Computed values

| compound | symmetry | functional | result |
|---|---|---|---|
| hexagonal Mn2N | P6_3/mmc | revTPSS | unit cell volume 51.46 Å³; number of atoms in the cell 6 |
| orthorhombic W2SSe3 | Pmm2 | optB88-vdW | unit cell volume 249.2 Å³; number of formula units Z 2 |
| tetragonal Mg2Co3Ni3C2 | P-4m2 | PET-OMat-S (machine-learned potential) | unit cell volume 108.7 Å³; number of atoms in the cell 10 |
| tetragonal CaAgZnSi2 | I-4m2 | LDA | unit cell volume 174.7 Å³; number of atoms in the cell 10 |
| orthorhombic GaAl4P5 | Imm2 | WC | unit cell volume 410.3 Å³; number of formula units Z 2 |
| Sc2AgAl | Fm-3m | r2SCAN | unit cell volume (Z = 4) 319.5 Å³ |
| Ni2PdO6 | P-31m | r²SCAN+rVV10 | unit cell volume 91.80 Å³; number of formula units Z 1 |
| HfWTe2 | P21/m | vdW-DF3-opt2 | unit cell volume (8 atoms) 198.4 Å³; volume per atom 24.80 Å³ |
| hexagonal Ga5Ge3 | P6/mmm | r2SCAN | unit cell volume (Z = 1) 146.8 Å³; volume per atom 18.35 Å³ |
| Nb5B6 | Cmmm | SevenNet-0 (machine-learned potential) | unit cell volume 240.7 Å³; number of formula units Z 2 |
| trigonal AuCu2 | P-3m1 | LDA | unit cell volume 39.44 Å³; number of formula units Z 1 |
| tetragonal SrLa2NiO5 | I4/mcm | PBE+U | unit cell volume 542.9 Å³; number of atoms in the cell 36 |
| GaAl3N4 | P-43m | r2SCAN | unit cell volume 85.28 Å³; number of formula units Z 1 |
| orthorhombic In3BN4 | Cmc2_1 | PET-OMat-S+D3(BJ) (machine-learned potential) | unit cell volume 397.4 Å³; number of formula units Z 4 |
| trigonal PdPtNiTe6 | P312 | BEEF-vdW | unit cell volume 231.5 Å³; number of atoms in the cell 9; volume per atom 25.72 Å³ |
| monoclinic V4CuAgGa2 | Pm | vdW-DF2 | unit cell volume (8 atoms) 124.1 Å³ |
| monoclinic Mg2HgSe2Te | Cm | r2SCAN | unit cell volume 354.0 Å³; number of atoms in the cell 12 |
| Zn2SeTe | Pmn21 | Stillinger-Weber (force field) | unit cell volume 204.8 Å³; number of formula units Z 2 |
| cubic BiTe | Fm-3m | PBEsol | unit cell volume 261.4 Å³; number of formula units Z 4 |
| Ru4SiGe | Pmn21 | PET-OMat-S (machine-learned potential) | unit cell volume (12 atoms) 163.6 Å³; volume per atom 13.64 Å³ |
| trigonal SrCd2Sb2 | P-3m1 | PET-MAD-S 1.6 (machine-learned potential) | unit cell volume (5 atoms) 153.3 Å³; volume per atom 30.67 Å³ |
| orthorhombic Hf2GaSi2 | Immm | PET-OMat-S (machine-learned potential) | unit cell volume (Z = 2) 171.7 Å³; volume per atom 17.17 Å³ |
| hexagonal close-packed Ni | - | PBE | unit cell volume 21.69 Å³; number of atoms in the cell 2 |
| tetragonal Ru2PtIn | I4/mmm | r2SCAN | unit cell volume (Z = 2) 122.9 Å³ |